## Pna21 BeSiN2(010) on P-4m2 InGaSb2(100) [zincblende (110)]
r2SCAN+rVV10 results
interfacial work of separation: 0.791 J/m²
shortest film–substrate distance: 1.97 Å
interface dipole potential: 0.202 eV

## AlN (10-10) (P63mc) on a CaTe (100) (Fm-3m) substrate
r2SCAN+rVV10 results
interfacial work of separation: 0.746 J/m²
shortest film–substrate distance: 2.47 Å
interface dipole potential: 0.468 eV

## Nb2Se3 (10-1) (P21/m) on a Bi2Se3 (0001) (R-3m) substrate
r2SCAN+rVV10 results
remark: this method failed a lab check: work of separation
interfacial work of separation: 0.31 J/m²

## HfW2 (100) (Fd-3m) on a CuMnAs (001) (P4/nmm) substrate
r2SCAN+rVV10 results
interfacial work of separation: 4.27 J/m²
shortest film–substrate distance: 2.48 Å
contact potential: -0.794 eV

## YN (100) (Fm-3m) on a KBiS2 (11-20) (R-3m) substrate
r2SCAN+rVV10 results
interfacial work of separation: 0.58 J/m²
shortest film–substrate distance: 2.32 Å
interface dipole potential: -0.18 eV

## In (101) (I4/mmm) on a CrN (100) (Fm-3m) substrate
r2SCAN+rVV10 results
remark: this method failed a lab check: work of separation
interfacial work of separation: 1.19 J/m²

## Cu2SnTe3 (010) (Imm2) on a PmPo (100) (Fm-3m) substrate
r2SCAN+rVV10 results
interfacial work of separation: 1.07 J/m²
shortest film–substrate distance: 3.00 Å
contact potential: 1.36 eV

## Fm-3m NaF(100) on Pm-3m RbCaF3(100)
r2SCAN+rVV10 results
interfacial work of separation: 0.805 J/m²
shortest film–substrate distance: 2.31 Å
interface dipole potential: 0.512 eV

## Rh (111)/rutile-type IrO2 (101) interface
r2SCAN+rVV10 results
interfacial work of separation: 2.93 J/m²
work of adhesion (capped at twice the metal surface energy): 2.93 J/m²
Young's contact angle: 84 deg
interfacial distance: 1.66 Å

## CoPt (001) (P4/mmm) on a Zn3P2 (001) (P42/nmc) substrate
r2SCAN+rVV10 results
remark: this method failed a lab check: work of separation
interfacial work of separation: 2.60 J/m²

## NaBr (100) (Fm-3m) on an As2S3 (010) (P21/c) substrate, coincidence cell 2
r2SCAN+rVV10 results
interfacial work of separation: 0.224 J/m²
shortest film–substrate distance: 3.06 Å
interface dipole potential: -0.0107 eV

## Ar (100) (Fm-3m) on a BP (100) (F-43m) substrate, coincidence cell 4
r2SCAN+rVV10 results
interfacial work of separation: 0.131 J/m²
shortest film–substrate distance: 3.52 Å
interface dipole potential: -0.0986 eV

## Pbcn W2C(010) on R-3m KLuS2(10-14)
r2SCAN+rVV10 results
remark: this method failed a lab check: work of separation
interfacial work of separation: 1.58 J/m²

## Fd-3m LaRh2(100) on Pnma PtSi(011)
r2SCAN+rVV10 results
interfacial work of separation: 3.41 J/m²
shortest film–substrate distance: 2.28 Å
contact potential: -1.76 eV

## NiAl (110)/CrB-type YSi (111) interface
r2SCAN+rVV10 results
interfacial work of separation: 2.33 J/m²
work of adhesion (capped at twice the metal surface energy): 2.33 J/m²
Young's contact angle: 80 deg
interfacial distance: 2.01 Å

## Sr3Sn2O7 (100) (Cmcm) on a CaSnO3 (010) (Pnma) substrate
r2SCAN+rVV10 results
interfacial work of separation: 2.84 J/m²
shortest film–substrate distance: 2.08 Å
interface dipole potential: -2.18 eV

## Cu (111)/TiSi2 (010) (C54 type) interface
r2SCAN+rVV10 results
remark: this method failed its lab check
interfacial work of separation: 2.83 J/m²
work of adhesion (capped at twice the metal surface energy): 2.83 J/m²
Young's contact angle: 58 deg

## TiTc (110) (Pm-3m) on a TiSi2 (010) (Fddd) substrate, coincidence cell 2
r2SCAN+rVV10 results
interfacial work of separation: 4.15 J/m²
shortest film–substrate distance: 2.40 Å
contact potential: 0.360 eV

## Fm-3m RbF(100) on P-62m SrP(10-10)
r2SCAN+rVV10 results
interfacial work of separation: 0.595 J/m²
shortest film–substrate distance: 2.42 Å
interface dipole potential: -2.44 eV

## P-3m1 PtTe2(0001) on P-6m2 NbN(10-10)
r2SCAN+rVV10 results
interfacial work of separation: 0.50 J/m²
shortest film–substrate distance: 2.95 Å
contact potential: -1.07 eV

## Sn (100)/TaN-terminated TaN (11−21) (ε-TaN type) interface
r2SCAN+rVV10 results
interfacial work of separation: 1.79 J/m²
work of adhesion (capped at twice the metal surface energy): 1.19 J/m²
Young's contact angle: 0 deg
interfacial distance: 2.51 Å

## Ca (111)/B-terminated aluminium diboride-type ScB2 (0001) interface
r2SCAN+rVV10 results
interfacial work of separation: 3.45 J/m²
Young's contact angle: 0 deg
interfacial distance: 1.91 Å

## I-42m Cu2HgSiTe4(001) on Fd-3m Ge(100)
r2SCAN+rVV10 results
interfacial work of separation: 0.85 J/m²
shortest film–substrate distance: 2.34 Å
interface dipole potential: -0.28 eV

## Hf (0001)/Mo-terminated A15-type Mo3Si (110) interface
r2SCAN+rVV10 results
remark: this method failed its lab check
interfacial work of separation: 4.53 J/m²
work of adhesion (capped at twice the metal surface energy): 4.33 J/m²
Young's contact angle: 0 deg

## Ta (110) (Im-3m) on a ZrRh3 (110) (Pm-3m) substrate
r2SCAN+rVV10 results
interfacial work of separation: 5.32 J/m²
shortest film–substrate distance: 2.50 Å
contact potential: 0.612 eV

## Al (111) (Fm-3m) on an InOF (100) (Fddd) substrate
r2SCAN+rVV10 results
remark: this method failed a lab check: work of separation
interfacial work of separation: 1.78 J/m²

## Na (110) (Im-3m) on a Li2CN2 (101) (I4/mmm) substrate
r2SCAN+rVV10 results
remark: this method failed a lab check: work of separation
interfacial work of separation: 0.215 J/m²

## P6/mmm LaGa2(10-11) on F-43m BN(110)
r2SCAN+rVV10 results
remark: this method failed a lab check: work of separation
interfacial work of separation: 1.01 J/m²

## Ga(010) on OsO2(110) (rutile structure)
r2SCAN+rVV10 results
remark: this method failed its lab check
interfacial work of separation: 2.31 J/m²
work of adhesion (capped at twice the metal surface energy): 2.31 J/m²
Young's contact angle: 42 deg

## Tl(0001) on Sc2Si2O7(110) (thortveitite structure)
r2SCAN+rVV10 results
remark: this method failed a lab check: a work of adhesion's change between two substrates
interfacial work of separation: 0.380 J/m²
work of adhesion (capped at twice the metal surface energy): 0.380 J/m²
Young's contact angle: 101 deg

## P63/mcm Y5Ge3(0001) on R-3m GeSb2Te4(0001)
r2SCAN+rVV10 results
remark: this method failed a lab check: work of separation
interfacial work of separation: 2.22 J/m²

## BaSiN2 (010) (Cmce) on a Si (100) (Fd-3m) substrate, coincidence cell 2
r2SCAN+rVV10 results
interfacial work of separation: 0.517 J/m²
shortest film–substrate distance: 3.35 Å
interface dipole potential: -2.95 eV